DFT results

r2SCAN gives RbInO2 [R-3m] a unit cell volume (hexagonal axes) of 186.1 Å³ and a number of atoms in the cell of 12.